Calculated properties

At the DFT-r2SCAN level, CuMn4AlSe8 (F-43m) shows a g(E<sub>F</sub>) of 0.39 per eV per atom. According to DFT-r2SCAN, Hf4Ru3Rh (Pmmm) has a g(E<sub>F</sub>) of 0.46 per eV per atom. According to DFT-r2SCAN, Y6Si2SeS3 (C2/m) has a g(E<sub>F</sub>) of 0.27 per eV per atom. According to DFT-r2SCAN, TaNb<sub>6</sub>Rh intermetallic (Amm2, orthorhombic) has a g(E<sub>F</sub>) of 0.68 per eV per atom.